| Crystal | Symmetry | Functional | Remark | Result |
|---|---|---|---|---|
| tetragonal SrMgMnPt2 | I-4m2 | r2SCAN meta-GGA | not the ground state | crystal density 8.823 g cm⁻³; mean nearest-neighbor separation 2.776 Å; lattice constant a 4.237 Å; cell length c 11.68 Å; avg. NN distance at the Mn site (4 neighbors) 2.651 Å |
| amorphous In-Mg-Ga-W-O (cation ratio In:Mg:Ga:W = 61:24:8:7) | - | r2SCAN+rVV10 | a learned potential made the glass | mass per unit volume 6.222 g cm⁻³; Young's modulus 107.507 GPa; mean cationic coordination number ⟨CN⟩ 5.398; avg. bond length 2.095 Å; energy of formation from the elements -2.071 eV/atom |
| Fe3GaO6 | Pna21 | r2SCAN+U | - | crystal density 5.23 g cm⁻³; signed distance to the hull of all other phases (positive above) 40 meV per atom |
| monoclinic ScIrO4 | P21/c | r2SCAN meta-GGA | - | crystal density 7.46 g cm⁻³; signed distance to the hull of all other phases (positive above) 29 meV per atom; cohesive energy per atom 5.81 eV/atom |
| orthorhombic La3AlC3 | Pmma | r2SCAN+rVV10 | - | crystal density 5.24 g cm⁻³; signed distance to the hull of all other phases (positive above) -9 meV per atom; cohesive energy per atom 6.03 eV/atom; DOS at the Fermi level 0.48 per eV per atom |
| trigonal GeIrO3 | P-31m | r2SCAN meta-GGA | - | crystal density 7.84 g cm⁻³; signed distance to the hull of all other phases (positive above) 410 meV per atom; cohesive energy per atom 4.87 eV/atom |
| amorphous Si75Y25 oxide | - | r2SCAN+rVV10 | a learned potential made the glass | volumetric mass density 3.03 g cm⁻³ |
| AuIr5S8 | F-43m | r2SCAN meta-GGA | - | crystal density 9.49 g cm⁻³ |